DFT results

1. monoclinic RbAgZrS$_{3}$ (P2$_{1}$/m, no. 11): the study of doping limits (r2SCAN, against HSE06's band edges) E$_{CBM}$ − E$_{pin}$ for n-type doping 0.58 eV
2. orthorhombic MgHg$_{2}$Se$_{2}$S (Cmc2$_{1}$, no. 36): the study of doping limits (r2SCAN+rVV10, against HSE06's band edges) E$_{CBM}$ − E$_{pin}$ for n-type doping -0.45 eV, lowest Fermi level attainable by p-type doping, referenced to the VBM 0.22 eV, lower of the n-type and p-type doping limits -0.45 eV
3. orthorhombic GeS: the study of doping limits (r2SCAN+rVV10, against HSE06's band edges) E$_{CBM}$ − E$_{pin}$ for n-type doping 0.64 eV, lowest Fermi level attainable by p-type doping, referenced to the VBM -0.28 eV
4. cubic Ga$_{7}$AlP$_{8}$ (F$\bar{4}$3m, no. 216): the study of doping limits (r2SCAN, against HSE06's band edges) E$_{CBM}$ − E$_{pin}$ for n-type doping -0.21 eV, lowest Fermi level attainable by p-type doping, referenced to the VBM -0.46 eV
5. rock-salt CaTe (Fm$\bar{3}$m, no. 225): the study of doping limits (r2SCAN, against HSE06's band edges) E$_{CBM}$ − E$_{pin}$ for n-type doping -1.084 eV, lowest Fermi level attainable by p-type doping, referenced to the VBM -0.53 eV